{"formula": "Mo2SSe3", "sg": "No. 12", "xc": "rVV10", "cell volume [Å³]": 493.6, "number of atoms in the cell": 24}
{"formula": "RuSrGe3", "sg": "No. 194", "xc": "DFT-PBEsol", "unit cell volume (10 atoms) [Å³]": 189.6}
{"formula": "hexagonal BN", "xc": "rev-vdW-DF2", "volume of the conventional unit cell [Å³]": 35.72, "number of atoms in the cell": 4, "volume per atom [Å³]": 8.931}
{"formula": "Mn2Ge", "sg": "No. 194", "xc": "HISS", "remark": "doubtful", "volume of the conventional unit cell (Z = 2) [Å³]": 105.5}
{"formula": "Fe5CuN4", "sg": "No. 115", "xc": "DFT-r2SCAN", "unit cell volume (50 atoms) [Å³]": 555.5}
{"formula": "Nb2SiO5", "sg": "No. 2", "xc": "DFT-r2SCAN", "conventional cell volume (32 atoms) [Å³]": 355.5}
{"formula": "rock-salt YAs", "sg": "Fm-3m", "xc": "DFT-PBE", "volume of the conventional unit cell (8 atoms) [Å³]": 197.8}
{"formula": "α-PbO2-type GeO2", "xc": "PET-OMat-S (machine-learned potential)", "cell volume [Å³]": 114.6, "number of formula units Z": 4}
{"formula": "Mn2I3Br3", "sg": "No. 6", "xc": "r²SCAN+U+rVV10", "cell volume (8 atoms) [Å³]": 254.2}
{"formula": "Mg2C3", "sg": "No. 12", "xc": "DFT-r2SCAN", "cell volume V (Z = 2) [Å³]": 108.4}
{"formula": "AlScN2", "sg": "No. 123", "xc": "DFT-PBE", "unit cell volume (4 atoms) [Å³]": 40.69}
{"formula": "Ti2LaCaO6", "sg": "No. 225", "xc": "DFT-PBE", "unit cell volume (Z = 4) [Å³]": 483.8}
{"formula": "Al12Cd4BaSe9S12", "sg": "No. 31", "xc": "r²SCAN+rVV10", "cell volume V [Å³]": 1820, "number of formula units Z": 2, "volume per atom [Å³]": 23.95}
{"formula": "Zr3Mg", "sg": "No. 221", "xc": "DFT-r2SCAN", "unit cell volume [Å³]": 89.88, "number of formula units Z": 1}
{"formula": "Ga3YCa2", "sg": "No. 123", "xc": "optB88-vdW", "unit cell volume (Z = 1) [Å³]": 141.9, "volume per atom [Å³]": 23.66}
{"formula": "MnRuCoSn", "sg": "F-43m", "xc": "DFT-r2SCAN", "volume of the conventional unit cell [Å³]": 228.6, "number of atoms in the cell": 16}
{"formula": "AlAg2BS4", "sg": "No. 82", "xc": "DFT-r2SCAN", "unit cell volume [Å³]": 298.2, "number of formula units Z": 2}
{"formula": "defect chalcopyrite Ga2CdS4", "sg": "No. 82", "xc": "PBE+D3", "cell volume V [Å³]": 312.2, "number of atoms in the cell": 14}
{"formula": "SrBaB2F10", "sg": "No. 44", "xc": "DFT-r2SCAN", "unit cell volume (28 atoms) [Å³]": 362.3, "volume per atom [Å³]": 12.94}
{"formula": "Ni3Co4Ag", "sg": "No. 156", "xc": "DFT-r2SCAN", "volume of the conventional unit cell [Å³]": 92.15, "number of atoms in the cell": 8}
{"formula": "Ag2Ni4MoTi", "sg": "No. 115", "xc": "DFT-r2SCAN", "unit cell volume [Å³]": 108.0, "number of formula units Z": 1}
{"formula": "BaTl4S7", "sg": "No. 31", "xc": "r²SCAN+rVV10", "unit cell volume (24 atoms) [Å³]": 646.3}
{"formula": "NiPd2B3", "sg": "No. 63", "xc": "CHGNet 0.3.0 (machine-learned potential)", "unit-cell volume (Z = 4) [Å³]": 238.4, "volume per atom [Å³]": 9.933}
{"formula": "Zr4In2BN", "sg": "P-3m1", "xc": "DFT-r2SCAN", "unit cell volume [Å³]": 149.1, "number of atoms in the cell": 8}